La₂ScRh₄Ga₃ (P4̄m2)
functional: r2SCAN
formation energy per atom: -0.9 eV/atom

Sr3CdPtO6 (R-3c)
functional: r2SCAN
formation energy per atom: -2.2 eV/atom

KAgTe (Pnma)
functional: r2SCAN+rVV10
formation energy per atom: -0.7 eV/atom

KCuNiF₆ (Imma)
functional: r2SCAN+U
formation energy per atom: -2.2 eV/atom

Zr₄IrAu (F4̄3m)
functional: r2SCAN
formation energy per atom: -0.6 eV/atom

Cs₂Cu₂NpTe₄ (C2/m)
functional: r2SCAN+rVV10
formation energy per atom: -0.9 eV/atom

Mn₃Fe₂Ni₂ (Imm2)
functional: r2SCAN
remark: doubtful: it includes the strain energy of another functional's geometry
formation energy per atom: 0.3 eV/atom

Li₄CuZnSi₂ (P4̄m2)
functional: r2SCAN
formation energy per atom: -0.3 eV/atom

LuTaP₂ (P6₃/mmc)
functional: mBEEF
formation energy per atom: -1.1 eV/atom

Sc₂SnTe (R3̄m)
functional: r2SCAN
formation energy per atom: -1.0 eV/atom

K₂PtTe₂ (Immm)
functional: r2SCAN
formation energy per atom: -1.0 eV/atom

NaTa₇Sn₂C₆ (P6̄m2)
functional: r2SCAN
formation energy per atom: -0.5 eV/atom